Calculated properties

Q: What does PBEsol give for Pt2CoPdNi4Si4 (space group Fmm2)?
A: The atomic volume is 12.1 Å3/atom.

Task: estimate the HSE06 result for C6H20N2S6 (space group P2/c).
Answer: calculated minimum direct energy gap 2.88 eV and calculated Eg (with SOC) 2.86 eV

Task: estimate the r²SCAN result for MnPd12Ga3 (space group P4/mmm).
Answer: formation energy -0.43 eV per atom

Q: What does TASK give for C18H15ClF3NO (space group P1) (remark: doubtful)?
A: The CBM effective mass is 2.84 m_e.

Task: estimate the r²SCAN+rVV10 result for CsCrP2Se3S4 (space group C2).
Answer: Cr quadrupolar coupling constant CQ (absolute value) 0.459 MHz, highest Cr NQR frequency 0.234 MHz, electric field gradient Vzz at P 2.31 ×10²¹ V/m² and (Vxx − Vyy)/Vzz at the P site 0.40

Q: What does GW (G0W0@r²SCAN) give for Na2CaCl4 (space group C2/m)?
A: The calculated E_gap is 8.29 eV.

Q: What does r²SCAN+rVV10 give for Ba2InGaN (space group P21/m)?
A: The shear modulus is 16.8 GPa, the Young's modulus is 43.8 GPa, the ν is 0.30, the D_calc is 5.35 g/cc, the bulk modulus (K) is 36.2 GPa and the AU is 0.82.

Q: What does r²SCAN give for Tb3ONSe2 (space group C2/m) (remark: without LO-TO splitting)?
A: The top zone-centre optical mode is 616 cm^-1.